Simulation summary

rev-vdW-DF2 gives orthorhombic GaAlS<sub>3</sub> (space group Cmc2<sub>1</sub>) a mean electron mass of 0.46 m_e.